Crystal; Space group; System; Functional; CBM depth below vacuum [eV]
Mg2SiO4; Fddd; (001) surface plane, 13.5 Å slab; DFT (PBEsol); 3.41